Calculated properties

| Crystal | Symmetry | Theory | Result |
|---|---|---|---|
| Cs2VW3O12 | R-3m | r2SCAN+U | volume of the conventional unit cell (hexagonal axes, Z = 3) 804.6 Å³ |
| chalcopyrite copper aluminum ditelluride | - | PET-OMAD-S (machine-learned potential) | volume of the conventional unit cell (16 atoms) 431.6 Å³ |
| orthorhombic BaZnIn2Ge | Imm2 | HSE12s | volume of the conventional unit cell (10 atoms) 263.8 Å³ |
| trigonal Ge3Si | P3m1 | Tersoff (force field) | volume of the conventional unit cell 175.5 Å³; number of formula units Z 2 |
| PbSnS2 | Cm | r2SCAN+rVV10 | volume of the conventional unit cell 201.8 Å³; number of atoms in the cell 8 |
| C4H12Pb | Pnma | CHGNet 0.3.0+D3(BJ) (machine-learned potential) | volume of the conventional unit cell 581.6 Å³; number of formula units Z 4 |
| BeCdGeS4 | I-4 | HSE06 hybrid DFT | volume of the conventional unit cell 294.3 Å³; number of atoms in the cell 14 |
| orthorhombic Sc2Pd2Ge3 | Cmcm | PET-MAD-S 1.6 (machine-learned potential) | volume of the conventional unit cell (28 atoms) 491.1 Å³ |
| cubic ordered Cs0.25Rb0.75I | Pm-3m | DFT (PBEsol) | volume of the conventional unit cell (8 atoms) 405.7 Å³ |
| Ti11Se4 | C2/m | r2SCAN meta-GGA | volume of the conventional unit cell 1494 Å³; number of atoms in the cell 90 |
| tetragonal EuNi5InAs2 | P4/mmm | r2SCAN meta-GGA | volume of the conventional unit cell (9 atoms) 138.1 Å³ |
| RbZnBrCl2 | Pnma | r2SCAN meta-GGA | volume of the conventional unit cell 608.0 Å³; number of formula units Z 4 |
| tetragonal PtZn8 | I4/mmm | r2SCAN meta-GGA | volume of the conventional unit cell (Z = 2) 252.8 Å³ |
| BaMgI4 | Pnma | r2SCAN+rVV10 | volume of the conventional unit cell 1080 Å³; number of formula units Z 4; volume per atom 45.02 Å³ |
| orthorhombic Cu2AuInBi2 | Cmcm | r2SCAN+rVV10 | volume of the conventional unit cell (24 atoms) 518.4 Å³ |
| trigonal HfWSe4 | P-3m1 | r2SCAN+rVV10 | volume of the conventional unit cell (12 atoms) 272.8 Å³ |